First-principles data

r2SCAN meta-GGA run on tetragonal Ti5Se4 (space group I4/m, No. 87), Na incorporated on the Ti sublattice (7-fold site), 20% Na-doped (remark: doubtful) finished: volume change per atom = 15.06 %